Computed values

Fr$_{2}$PtS$_{2}$ (space group Immm) / r2SCAN+rVV10 shifted to the HSE06 gap / calculated absorption onset energy minus bandgap 0.46 eV / direct absorption edge (α = 10 μm⁻¹) 3.52 eV / direct optical absorption coefficient α at λ = 589 nm 0.00 per μm / ideal solar cell efficiency η (thickness L = 0.5 μm, direct absorption) 6.6 %
MnFeNb$_{4}$O$_{12}$ (space group P2$_{1}$) / r2SCAN+U shifted to the HSE06 gap / calculated absorption onset energy minus bandgap 0.06 eV / direct absorption edge (α = 10 μm⁻¹) 3.37 eV / direct optical absorption coefficient α at λ = 589 nm 0.00 per μm / ideal solar cell efficiency η (thickness L = 0.5 μm, direct absorption) 7.7 %
Pa$_{2}$O$_{4}$Te (space group R$\bar{3}$m) / r2SCAN shifted to the HSE06 gap / calculated absorption onset energy minus bandgap 0.15 eV / direct absorption edge (α = 10 μm⁻¹) 0.83 eV / direct optical absorption coefficient α at λ = 589 nm 27 per μm / ideal solar cell efficiency η (thickness L = 0.5 μm, direct absorption) 16.9 %
RbKNaAs (space group P-3m1) / r2SCAN+rVV10 shifted to the HSE06 gap / calculated absorption onset energy minus bandgap 0.23 eV / direct absorption edge (α = 10 μm⁻¹) 2.03 eV / direct optical absorption coefficient α at λ = 589 nm 12 per μm / ideal solar cell efficiency η (thickness L = 0.5 μm, direct absorption) 20.8 %
Tl$_{2}$Dy$_{2}$ZrSe$_{6}$ (space group C2/m) / r2SCAN+rVV10 shifted to the HSE06 gap (remark: 4f levels left out) / calculated absorption onset energy minus bandgap 0.71 eV / direct absorption edge (α = 10 μm⁻¹) 2.72 eV / direct optical absorption coefficient α at λ = 589 nm 0.00 per μm / ideal solar cell efficiency η (thickness L = 0.5 μm, direct absorption) 11.6 %
Na2Re3S6 (space group C2/c) / r2SCAN shifted to the HSE06 gap / calculated absorption onset energy minus bandgap 0.19 eV / direct absorption edge (α = 10 μm⁻¹) 2.85 eV / direct optical absorption coefficient α at λ = 589 nm 0.00 per μm / ideal solar cell efficiency η (thickness L = 0.5 μm, direct absorption) 11.8 %
Rb3MgGe2Br9 (space group P-3m1) / r2SCAN+rVV10 shifted to the HSE06 gap / calculated absorption onset energy minus bandgap 0.09 eV / direct absorption edge (α = 10 μm⁻¹) 2.98 eV / direct optical absorption coefficient α at λ = 589 nm 0.00 per μm / ideal solar cell efficiency η (thickness L = 0.5 μm, direct absorption) 9.8 %
BaPb$_{3}$Te$_{4}$ (space group Cmmm) / r2SCAN shifted to the HSE06 gap + spin-orbit coupling / calculated absorption onset energy minus bandgap 0.19 eV / direct absorption edge (α = 10 μm⁻¹) 1.28 eV / direct optical absorption coefficient α at λ = 589 nm 65 per μm / ideal solar cell efficiency η (thickness L = 0.5 μm, direct absorption) 12.7 %
Tb$_{3}$In$_{5}$S$_{12}$ (space group P2$_{1}$/m) / r2SCAN shifted to the HSE06 gap (remark: 4f levels left out) / calculated absorption onset energy minus bandgap 0.11 eV / direct absorption edge (α = 10 μm⁻¹) 3.17 eV / direct optical absorption coefficient α at λ = 589 nm 0.00 per μm / ideal solar cell efficiency η (thickness L = 0.5 μm, direct absorption) 11.3 %
Sr$_{3}$CaTe$_{4}$ (space group Cmmm) / r2SCAN+rVV10 shifted to the HSE06 gap / calculated absorption onset energy minus bandgap 0.81 eV / direct absorption edge (α = 10 μm⁻¹) 3.34 eV / direct optical absorption coefficient α at λ = 589 nm 0.00 per μm / ideal solar cell efficiency η (thickness L = 0.5 μm, direct absorption) 2.2 %